ZnPdAg3 (space group Cm, no. 8) | r²SCAN | mean bond length between the Pd site and its 12 nearest neighbours 2.839 Å